TiTaNb2 (Fm-3m) was studied in PET-OMAD-S (machine-learned potential), where its lowest ω_opt(Γ) (< 0 if imaginary) equals 120.8 cm⁻¹, its mean coefficient of linear thermal expansion at T = 300 K equals 8.921 ×10⁻⁶ K⁻¹, its thermodynamic Grüneisen parameter γ_th at 300 K equals 1.610, its isobaric heat capacity C_p at T = 300 K equals 97.44 J/(mol K) and its third-law entropy at 298.15 K equals 154.84 J/(mol K). As measured, InAs (F-43m) has a linear thermal expansion coefficient of 5.3 10⁻⁶/K (298 K), a linear thermal expansion coefficient of 4.52 10⁻⁶/K (298 K), a Grüneisen parameter of 0.57 (high-temperature value, thermal expansion), a heat capacity of 48 J/(mol K) (298 K) and a standard entropy of 17.85 cal/(mol K) (298 K). Within r2SCAN meta-GGA, wurtzite InAs (P63mc) is found to have a lowest ω_opt(Γ) (< 0 if imaginary) of 41.94 cm⁻¹, a CTE perpendicular to c at 300 K of 5.076 ×10⁻⁶ K⁻¹, a linear thermal expansion coefficient parallel to the c axis at 300 K of 5.560 ×10⁻⁶ K⁻¹, a thermodynamic Grüneisen parameter γ_th at 300 K of 0.658, an isobaric heat capacity C_p at T = 300 K of 47.66 J/(mol K) and a third-law entropy at 298.15 K of 77.02 J/(mol K).